Calculated properties

| Compound | Space group | Case | Method | Chemical isomer shift of Ru relative to ruthenium metal [mm/s] | Ruthenium nuclear quadrupole coupling e²Qq [mm/s] | Principal component of the electric field gradient at the ruthenium site [×10²¹ V/m²] | η_Q(Ru) |
|---|---|---|---|---|---|---|---|
| hexagonal Hf2Ta3Ru | P6_3/mmc | 99Ru Mössbauer spectrum | r2SCAN meta-GGA | 0.22 | 0.37 | 4.83 | 0.00 |